DFT results

We ran SCAN on TaCl3 (space group C2/m) and found that its local spin moment on Ta is 0.00 μ_B.